Computed values

r²SCAN gives the (100) surface of MoRe16OsAs42 (No. 8) a r2SCAN-calculated energy of nondissociative adsorption of H2 of -0.58 eV.
r²SCAN gives the (0001) surface of Ba5W4O15 (No. 194) a r2SCAN-calculated energy of nondissociative adsorption of H2 of -0.07 eV.